First-principles data

Compound, Symmetry, Method, Remark, Result
Li5Sr2Mg2O2F9, P21/m, "r2SCAN, harmonic, at constant volume", -, harmonic heat capacity at 298 K by r2SCAN 410 J/(mol K)
InTiPt2, Pmmn, r2SCAN, -, energy above the ground-state hull 70 meV atom⁻¹; cohesive energy 5.41 eV per atom; total DOS at the Fermi energy 0.66 per eV per atom; bare linear specific-heat coefficient γb 6.24 mJ/(mol K²); calculated density 13.98 g/cm^3; ΔEf with SOC -0.772 eV per atom
Rh2MgSrGe2, P4mm, r2SCAN, -, energy above the ground-state hull 87 meV atom⁻¹; cohesive energy 4.35 eV per atom; total DOS at the Fermi energy 0.38 per eV per atom; bare linear specific-heat coefficient γb 5.40 mJ/(mol K²); calculated density 6.22 g/cm^3
Ba2CuZnO2Se2, P3m1, r2SCAN, -, energy above the ground-state hull 95 meV atom⁻¹; cohesive energy 4.26 eV per atom; total DOS at the Fermi energy 0.38 per eV per atom; bare linear specific-heat coefficient γb 7.20 mJ/(mol K²); calculated density 5.45 g/cm^3
C8H10FeO4, P-1, r2SCAN+rVV10, -, CV at 50 K 39 J/(mol K); CV at 100 K 85 J/(mol K); CV at 200 K 150 J/(mol K); CV at 298 K 207 J/(mol K); CV at 600 K 350 J/(mol K); CV at 1000 K 446 J/(mol K)
Cu2Cs3Br5, Pnma, r2SCAN+rVV10, -, CV at 50 K 165 J/(mol K); CV at 100 K 216 J/(mol K); CV at 200 K 239 J/(mol K); CV at 298 K 245 J/(mol K); CV at 600 K 248 J/(mol K); CV at 1000 K 249 J/(mol K)
BiCd2KCsSb, P3m1, r2SCAN+rVV10, -, energy above the ground-state hull 33 meV atom⁻¹; cohesive energy 2.07 eV per atom; total DOS at the Fermi energy 0.011 per eV per atom; bare linear specific-heat coefficient γb 0.18 mJ/(mol K²); calculated density 5.37 g/cm^3; ΔEf with SOC -0.451 eV per atom
NpKB12, Fm-3m, r2SCAN, -, energy above the ground-state hull 0.0 meV atom⁻¹; cohesive energy 6.04 eV per atom; total DOS at the Fermi energy 0.03 per eV per atom; bare linear specific-heat coefficient γb 1.1 mJ/(mol K²); calculated density 4.68 g/cm^3; ΔEf with SOC -0.343 eV per atom
La2Au4GeBi, P-3m1, r2SCAN, -, energy above the ground-state hull 87 meV atom⁻¹; cohesive energy 4.17 eV per atom; total DOS at the Fermi energy 0.40 per eV per atom; bare linear specific-heat coefficient γb 7.60 mJ/(mol K²); calculated density 11.59 g/cm^3; ΔEf with SOC -0.703 eV per atom
Cu2MgSiSe2S2, C2, "a learned potential, harmonic, on a structure that the potential relaxed and DFT didn't", -, edge ratio ν_high/ν_low of the lowest-lying vibrational band gap predicted by an ML potential (1 for a gapless spectrum) 1.09; zero-point vibrational energy (ZPVE) from a machine-learning interatomic potential 40.7 meV atom⁻¹; MLIP vibrational entropy S_vib at 298 K 244.0 J/(mol K)
PtV3S3Se5, P3m1, PBEsol+DMFT, -, Sommerfeld parameter γ 56.57 mJ/(mol K²)
Hf3ScN2, P-3m1, r2SCAN, -, energy above the ground-state hull 100 meV atom⁻¹; cohesive energy 6.79 eV per atom; total DOS at the Fermi energy 0.79 per eV per atom; bare linear specific-heat coefficient γb 11.10 mJ/(mol K²); calculated density 10.79 g/cm^3; ΔEf with SOC -1.344 eV per atom
Sn3Au4Sr2Sb, P-4m2, r2SCAN, -, energy above the ground-state hull 47 meV atom⁻¹; cohesive energy 3.54 eV per atom; total DOS at the Fermi energy 0.38 per eV per atom; bare linear specific-heat coefficient γb 8.9 mJ/(mol K²); calculated density 9.40 g/cm^3; ΔEf with SOC -0.586 eV per atom
Nb7Zr, Im-3m, "r2SCAN, harmonic", -, "first phonon band gap edge ratio from r2SCAN (upper/lower, 1 when there is no gap) 1; phonon zero-point energy computed with the r2SCAN functional 23.8 meV atom⁻¹; r2SCAN vibrational entropy at 298 K 315.2 J/(mol K)"
BiAlB2O6, R-3, "r2SCAN, harmonic, at constant volume", -, harmonic heat capacity at 298 K by r2SCAN 155 J/(mol K)
amorphous La66Al34 oxynitride with 16% N, -, r2SCAN+rVV10, a learned potential made the glass, vibrational entropy (300 K) 2.73 k_B per atom; ZPVE 62.1 meV atom⁻¹
Y6BSe5, C2/m, r2SCAN, -, energy above the ground-state hull 0.0 meV atom⁻¹; cohesive energy 5.48 eV per atom; total DOS at the Fermi energy 0.38 per eV per atom; bare linear specific-heat coefficient γb 10.7 mJ/(mol K²); calculated density 5.55 g/cm^3
AlSi8S, P-3m1, "r2SCAN+rVV10, harmonic", -, "first phonon band gap edge ratio from r2SCAN (upper/lower, 1 when there is no gap) 1; phonon zero-point energy computed with the r2SCAN functional 60.2 meV atom⁻¹; r2SCAN vibrational entropy at 298 K 202 J/(mol K)"
Y2GeSi2, Immm, r2SCAN, -, energy above the ground-state hull 49 meV atom⁻¹; cohesive energy 5.03 eV per atom; total DOS at the Fermi energy 0.25 per eV per atom; bare linear specific-heat coefficient γb 3.00 mJ/(mol K²); calculated density 4.91 g/cm^3
Y4Ni2SnGe4, C2/m, r2SCAN, -, energy above the ground-state hull 0.0 meV atom⁻¹; cohesive energy 4.89 eV per atom; total DOS at the Fermi energy 0.41 per eV per atom; bare linear specific-heat coefficient γb 10.8 mJ/(mol K²); calculated density 6.68 g/cm^3; ΔEf with SOC -0.841 eV per atom
AlGa2Pd4Sc, R-3m, r2SCAN, -, energy above the ground-state hull 43 meV atom⁻¹; cohesive energy 4.52 eV per atom; total DOS at the Fermi energy 0.40 per eV per atom; bare linear specific-heat coefficient γb 7.60 mJ/(mol K²); calculated density 8.72 g/cm^3
Ni2Ge, P-1, r2SCAN, -, energy above the ground-state hull 94 meV atom⁻¹; cohesive energy 4.56 eV per atom; total DOS at the Fermi energy 0.37 per eV per atom; bare linear specific-heat coefficient γb 2.61 mJ/(mol K²); calculated density 9.04 g/cm^3
Ni4Pt4Cu, I4/mmm, r2SCAN, -, energy above the ground-state hull 79 meV atom⁻¹; cohesive energy 5.08 eV per atom; total DOS at the Fermi energy 0.94 per eV per atom; bare linear specific-heat coefficient γb 19.89 mJ/(mol K²); calculated density 15.22 g/cm^3; ΔEf with SOC -0.050 eV per atom
ZnFeTiP3O12, R3c, r2SCAN+U, -, CV at 50 K 45 J/(mol K); CV at 100 K 117 J/(mol K); CV at 200 K 227 J/(mol K); CV at 298 K 293 J/(mol K); CV at 600 K 389 J/(mol K); CV at 1000 K 425 J/(mol K)